First-principles data

## Na2CaMn3Si6O18 in P1
r2SCAN+U results
total magnetic moment: 0.00 μB per formula unit